First-principles data

With PET-MAD-S 1.6 (machine-learned potential), we obtain for Y2Sb (P4/nmm) a C44 of 28.56 GPa, a νH of 0.256, a longitudinal sound speed in the polycrystalline material of 4.252 km/s, an isotropic aggregate VS of 2.436 km/s and an elastic-constant Debye temperature TD of 263.7 K. With PET-OMat-S (machine-learned potential), we obtain for Ta2NbRh9 (P-3m1) a C44 of 129.2 GPa, a νH of 0.257, a longitudinal sound speed in the polycrystalline material of 5.848 km/s, an isotropic aggregate VS of 3.346 km/s and an elastic-constant Debye temperature TD of 451.1 K. With HISS, we obtain for ordered Sn0.5Ge0.125Si0.375 (R3m) a C44 of 36.32 GPa, a νH of 0.237, an empirically predicted hardness HV of 5.961 GPa, a longitudinal sound speed in the polycrystalline material of 4.863 km/s, an isotropic aggregate VS of 2.854 km/s and an elastic-constant Debye temperature TD of 313.8 K. With PET-OMat-S (machine-learned potential), we obtain for TaNb2Mo5 (I4/mmm) a C44 of 59.76 GPa, a νH of 0.347, a longitudinal sound speed in the polycrystalline material of 5.553 km/s, an isotropic aggregate VS of 2.689 km/s and an elastic-constant Debye temperature TD of 352.5 K. With PET-OMat-S+D3(BJ) (machine-learned potential), we obtain for ordered Cd0.8Zn0.2Te (I-4m2) a C44 of 19.51 GPa, a νH of 0.349, a longitudinal sound speed in the polycrystalline material of 3.220 km/s, an isotropic aggregate VS of 1.552 km/s and an elastic-constant Debye temperature TD of 161.4 K. With DFT (PBEsol), we obtain for Ru2BiO6 (P-31m) a C44 of 73.81 GPa, a νH of 0.325, a longitudinal sound speed in the polycrystalline material of 5.330 km/s, an isotropic aggregate VS of 2.715 km/s and an elastic-constant Debye temperature TD of 390.6 K. With PET-OMat-S (machine-learned potential), we obtain for ZnAlPSe (R3m) a C44 of 33.29 GPa, a νH of 0.267, a longitudinal sound speed in the polycrystalline material of 5.570 km/s, an isotropic aggregate VS of 3.140 km/s and an elastic-constant Debye temperature TD of 370.9 K. Calculations on Hf4WMn5 (P4/mmm) with PET-OMat-S (machine-learned potential) yield a C44 of 52.17 GPa, a νH of 0.316, a longitudinal sound speed in the polycrystalline material of 4.426 km/s, an isotropic aggregate VS of 2.296 km/s and an elastic-constant Debye temperature TD of 308.4 K.